First-principles data

Within PET-OMat corrected by r²SCAN+U, by classical dynamics at 300 K, Ni2Co(PO4)2 (space group P21) is found to have a linear CTE at 300 K (MD, DFT-corrected potential) of 10.9 ×10⁻⁶ K⁻¹.